DFT results

Q: What does r2SCAN give for orthorhombic Sc3Zr (Pmmn)?
A: The energy above hull is 29 meV/atom, the cohesive energy is 4.42 eV/atom, the states at Fermi level is 1.29 per eV per atom, the unenhanced Sommerfeld coefficient is 12.20 mJ/(mol K²) and the density is 3.87 g/cm³.